First-principles data

When FeScSe3 (space group #156) is calculated with r²SCAN+rVV10, the magnetic moment is 0.00 μ_B/atom. We ran r²SCAN+U on Cs3UF8 (space group P63mc) and found that its magnetic moment is 0.08 μ_B/atom. We ran r2SCAN meta-GGA on ErNi3Si2 (space group #191) and found that its magnetic moment is 0.55 μ_B/atom. We ran r2SCAN meta-GGA on Ba2IrO4 (space group P21/c) and found that its magnetic moment is 0.00 μ_B/atom.